Simulation summary

MgN2Ta in R-3m was studied in r²SCAN, where its least plasma energy over polarisations equals 2.85 eV, its ratio of the second-greatest to the greatest of the three principal plasma energies equals 1, its share of sunlight that a flat surface absorbs equals 46 %, its transmittance of daylight through a film 200 nm thick equals 36 %, its plasmonic quality −ε1/ε2 at 555 nm equals 0.00 and its reflectance at 555 nm equals 17 %.

Cu11GeS15Zn3 in Cm was studied in r²SCAN, where its least plasma energy over polarisations equals 1.36 eV, its ratio of the second-greatest to the greatest of the three principal plasma energies equals 0.99, its share of sunlight that a flat surface absorbs equals 45 %, its transmittance of daylight through a film 200 nm thick equals 22 %, its plasmonic quality −ε1/ε2 at 555 nm equals 0.00 and its reflectance at 555 nm equals 4 %.

Within r²SCAN, BaY2Te3 in P-3m1 is found to have a least plasma energy over polarisations of 2.62 eV, a ratio of the second-greatest to the greatest of the three principal plasma energies of 1, a share of sunlight that a flat surface absorbs of 55 %, a transmittance of daylight through a film 200 nm thick of 12 %, a plasmonic quality −ε1/ε2 at 555 nm of 0.00 and a reflectance at 555 nm of 7 %.

Within r²SCAN, GaLi2Mg in P-43m is found to have a least plasma energy over polarisations of 6.26 eV, a ratio of the second-greatest to the greatest of the three principal plasma energies of 1, a share of sunlight that a flat surface absorbs of 33 %, a transmittance of daylight through a film 10 nm thick of 32 %, a plasmonic quality −ε1/ε2 at 633 nm of 0.00 and a reflectance at 633 nm of 20 %.

Ca3Y2Cu5O10 in P4/mmm (wavelength: 633, thickness: 10) was studied in r²SCAN, where its least plasma energy over polarisations equals 0.64 eV, its ratio of the second-greatest to the greatest of the three principal plasma energies equals 1, its width of the clear window above the lowest plasmon equals 0.26 eV, its reflectance at 633 nm equals 15 %, its plasmonic quality −ε1/ε2 at 633 nm equals 0.00 and its lightness L* equals 41.